| crystal | symmetry | theory | result |
|---|---|---|---|
| SrAgFe2Cl8 | C2/m | r2SCAN+U+rVV10 | n-type DOS effective mass 20 m_0; effective conduction band density of states (300 K) 2.2e+21 per cm³; separation between the lowest conduction band and the next one of the same spin 0.04 eV; mh 13 m_0; hole DOS mass mdh 10 m_0; Nv at 300 K 8.2e+20 per cm³ |
| Mg5In6Ga | Immm | r2SCAN | single-crystal elastic constant C44 14.7 GPa; single-crystal elastic constant C55 18.8 GPa; single-crystal elastic constant C66 13.4 GPa |